compound & symmetry & method & ΔE$_{hull}$ [meV atom⁻¹] & cohesive energy E$_{c}$ [eV atom⁻¹] & DOS at the Fermi level [per eV per atom] & Sommerfeld constant without mass enhancement [mJ/(mol K²)] & density ρ [g/cm3] \\
\hline
monoclinic Sc$_{6}$P$_{2}$S$_{3}$ & C2/m & r2SCAN & 13 & 5.42 & 0.46 & 11.9 & 3.36 \\